When tetragonal manganese palladium antimonide MnPd₁₂Sb₃ (P4/mmm, tetragonal) is calculated with DFT-r2SCAN, the unit cell volume is 254.6 Å³, the number of atoms in the cell is 16 and the volume per atom is 15.91 Å³.

When tetragonal Zr₂HfGa₅ intermetallic (I4mm, tetragonal) is calculated with DFT (LDA), the unit cell volume is 271.0 Å³, the number of formula units Z is 2 and the volume per atom is 16.94 Å³.

We ran DFT-r2SCAN on monoclinic LiPSe₂ (Cm, monoclinic) and found that its unit cell volume (8 atoms) is 166.0 Å³.

We ran DFT-r2SCAN on LaZr2Ir2 (I4/mmm) and found that its unit-cell volume is 228.3 Å³ and its number of formula units Z is 2.

When trigonal Nb₃V₂W₄ intermetallic (P-3m1, trigonal) is calculated with DFT-r2SCAN, the cell volume is 143.0 Å³ and the number of atoms in the cell is 9.

We ran DFT-r2SCAN on cubic indium vanadium copper oxide InV₄Cu₃O₁₂ (Im-3, cubic) and found that its cell volume (40 atoms) is 385.1 Å³.

We ran DFT-r2SCAN on Ba3LaY3O9 (R3) and found that its unit cell volume (hexagonal axes, Z = 3) is 852.5 Å³.

When CaAg4MgS4 (P-3m1) is calculated with DFT-r2SCAN, the cell volume (10 atoms) is 197.8 Å³.